Calculations on Zr₂CdC [Cmcm] with DFT-r2SCAN yield a unit cell volume of 284.8 Å³ and a number of formula units Z of 4.
Calculations on HgZnSSe [R3m] with DFT-PBEsol yield a volume of the conventional unit cell (hexagonal axes) of 285.7 Å³ and a number of formula units Z of 3.